Calculated properties

[r²SCAN] Pt₂Ag₃ in R3̄m: mean formation energy of a set of vacancies = 0.81 eV
[r²SCAN] LaAgGa3 in I-4m2: single-crystal elastic constant C11 = 134 GPa, single-crystal elastic constant C12 = 46.3 GPa, single-crystal elastic constant C13 = 59.3 GPa, single-crystal elastic constant C33 = 137 GPa, single-crystal elastic constant C44 = 52.5 GPa, single-crystal elastic constant C66 = 44.0 GPa